DFT results

r2SCAN+rVV10 predicts that a self-localized electron in rhombohedral SiAsTe3 (R-3) (remark: no self-trapped carrier was found) has a polaron binding energy of 0.00 eV.
r²SCAN predicts that hexagonal La2Cu2SnGe (P-6m2) has a Cu–Ge nearest-neighbor distance of 2.56 Å, a Cu–Sn nearest-neighbor distance of 2.56 Å and a La–Ge nearest-neighbor distance of 3.25 Å.
r2SCAN+U+rVV10 gives orthorhombic Tl3WBr8 (Cmc21) a number of electrons in occupied 6s states per Tl atom of 1.9, a centroid of the occupied Tl 6s PDOS (E_VBM = 0) of -4.05 eV, a number of electrons in occupied 6p states per Tl atom of 0.9, a number of electrons in occupied 5d states per W atom of 4.4, a number of electrons in occupied 4p states per Br atom of 5.3 and a centroid of the occupied Br 4p PDOS (E_VBM = 0) of -2.42 eV.
r2SCAN+U gives rhombohedral Co5AlO8 (R-3m) an antiferromagnetic ordering temperature of 41 K, a T_MFA of 65 K, a Θ_CW of -65 K, a total magnon bandwidth W_mag of 16 meV and a largest spin-wave velocity of 5.5 km s⁻¹. As measured, Co2.5Al0.5O4 (alloy, spinel, Fd-3m) has a Néel temperature of 38 K and a Curie-Weiss temperature of -40 K.